Simulation summary

## MgAg2Ga (110) (space group Fm-3m), MgAg2Ga termination above MgAg2Ga
DFT-r2SCAN results
displacement of surface magnesium atoms away from the middle of the slab: 0.14 Å
displacement of surface silver atoms away from the middle of the slab: 0.03 Å
displacement of surface gallium atoms away from the middle of the slab: 0.06 Å